| Formula | Space group | System | Theory | Remark | Formation enthalpy [eV] |
|---|---|---|---|---|---|
| CsAgC2 | P42/mmc | neutral H interstitial, 32-atom cell, from the pure elements | SevenNet-0 (machine-learned potential) | - | -0.25 |
| Mg3Ga | #59 | neutral Mg vacancy (V_Mg) (site 1 of 2), 32-atom supercell, Ga-rich conditions | MACE-MPA-0 (machine-learned potential) | doubtful: the cell, or its vacuum, may be too small for this result | 0.22 |
| Al$_{2}$Zn$_{2}$Sm | I4/mmm, no. 139 | neutral antisite Al on the Sm sublattice, supercell size: 25 atoms, reference: pure elements | DFT-PBEsol | not the ground state | 3.10 |
| InAl4As2Sb3 | Cm | neutral Sb-on-As antisite (site 2 of 2), 30-atom cell, from the pure elements | DFT-r2SCAN | - | 0.63 |
| MoRu7Co2 | #8 | neutral Co vacancy (V_Co) (site 1 of 2), 30-atom cell, chemical potentials of the pure elements | DFT (LDA) | doubtful: it includes the strain energy of another functional's geometry | 2.86 |
| Ag24Si7BO32 | #146 | neutral O vacancy (V_O), μ_O at the O-rich limit | DFT-r2SCAN | - | 0.06 |
| Ba3MnSn2O9 | #164 | neutral Sn vacancy (V_Sn), 30-atom cell, chemical potentials of the pure elements | DFT-r2SCAN | - | 9.21 |
| Mg8Rh2Au | #2 | neutral H at an interstitial site (H_i), 33-atom cell, chemical potentials of the pure elements | DFT-PBEsol | - | -0.36 |
| Ba3HfF10 | Cmcm | neutral Hf vacancy, Hf-rich | DFT-r2SCAN | - | 22.12 |
| YFe2BSi | I4mm | neutral Fe vacancy, 25-atom cell, from the pure elements | DFT-HSE06 | doubtful: it includes the strain energy of another functional's geometry | 2.50 |
| Ti3Co5B2 | #127 | neutral C at an interstitial site (C_i), 40-atom cell, chemical potentials of the pure elements | DFT (LDA) | doubtful: it includes the strain energy of another functional's geometry | 0.60 |
| Mg2HgTe3 | #36 | neutral Mg vacancy (V_Mg), μ_Mg at the Mg-rich limit | DFT-r2SCAN | - | 3.82 |
| ZrTa2Pt2Se10 | P-3m1 | neutral Pt vacancy, 45-atom cell, from the pure elements | PET-OMAD-S (machine-learned potential) | doubtful: it includes the strain energy of another functional's geometry | 3.21 |
| Zr3GeO8 | #121 | neutral O interstitial (O_i), 24-atom cell, chemical potentials of the pure elements | DFT-HSE06 | doubtful: it includes the strain energy of another functional's geometry | 2.35 |
| Y6MoO12 | R-3 | neutral Y vacancy, Y-rich | DFT-r2SCAN | - | 13.07 |
| Cu2HgSnSe3Te | Cm | neutral Sn-on-Hg antisite, 32-atom cell, from the pure elements | DFT-r2SCAN | - | 0.64 |
| YRuIrSi2 | #119 | neutral Y vacancy (V_Y), 25-atom cell, chemical potentials of the pure elements | r2SCAN+D3(BJ) | - | 5.33 |
| In5Ga2As7 | #1 | neutral Ga on the In site (Ga_In) (site 5 of 5), 28-atom cell, chemical potentials of the pure elements | vdW-DF-cx | doubtful: it includes the strain energy of another functional's geometry | -0.24 |
| In12SnBi3 | P4/mmm | neutral In vacancy (site 5 of 5), 32-atom cell, from the pure elements | PET-OMat-S (machine-learned potential) | - | 0.25 |
| Hf2ZrPd9 | #123 | neutral Hf vacancy (V_Hf), 24-atom cell, chemical potentials of the pure elements | PET-OMat-S (machine-learned potential) | - | 3.73 |
| Heusler ScNi2Sn | - | neutral Sc vacancy (V_Sc), μ_Sc at the Sc-rich limit | DFT-r2SCAN | - | 1.76 |
| V12NiSi3 | Pmmm | neutral Si vacancy (site 2 of 2), 32-atom cell, from the pure elements | DFT-HSE06 | doubtful: it includes the strain energy of another functional's geometry | 5.00 |
| Ti3In | Fm-3m | neutral Ti-on-In antisite, 32-atom cell, Ti-rich | BEEF-vdW | doubtful: it includes the strain energy of another functional's geometry | 0.26 |
| La2Pt3InGe4 | P-4m2 | neutral Ge-on-Pt antisite (5-fold site), 30-atom cell, from the pure elements | PET-OMAD-S (machine-learned potential) | - | 1.83 |
| Ti9InAl2 | #123 | neutral Al vacancy (V_Al), 24-atom cell, chemical potentials of the pure elements | MS-B86bl | doubtful: it includes the strain energy of another functional's geometry | 3.68 |
| Ga2AlAs2Sb | #6 | neutral As vacancy (V_As) (site 2 of 4), 24-atom cell, chemical potentials of the pure elements | PBEsol+D3(BJ) | doubtful: it includes the strain energy of another functional's geometry | 3.56 |
| Sr2ZnGe2O7 | P-421m | neutral Ge vacancy, Ge-rich | DFT-r2SCAN | - | 8.93 |
| PdAu3Al | #12 | neutral Pd vacancy (V_Pd), 30-atom cell, chemical potentials of the pure elements | DFT-r2SCAN | - | 1.39 |
| SrAg2InGa | Imm2 | neutral Ga interstitial, 25-atom cell, from the pure elements | DFT-r2SCAN | - | 0.80 |
| TiV2O4 | #227 | neutral vanadium vacancy (Vac_V), μ_V at the V-rich limit | r2SCAN+U | - | 1.54 |
| La3Y12Sc | P4/mmm | neutral La vacancy (site 2 of 2), 32-atom cell, from the pure elements | DFT-PBEsol | - | 1.86 |
| Ti2Cu3Al3 | #47 | neutral Al vacancy (V_Al) (site 2 of 3), 32-atom cell, chemical potentials of the pure elements | DFT-HSE06 | doubtful: it includes the strain energy of another functional's geometry | 2.53 |